Compound	Theory	Remark	Result
film of ScAl3 (111) on TaGe2 (0001)	r2SCAN+rVV10	-	ideal work of separation (W_sep) 2.97 J/m²; smallest cross-interface atomic separation 2.68 Å; contact potential difference -0.161 eV
film of YPt3 (100) on CaO2 (001)	r2SCAN+rVV10	this method failed a lab check: work of separation	ideal work of separation (W_sep) 5.01 J/m²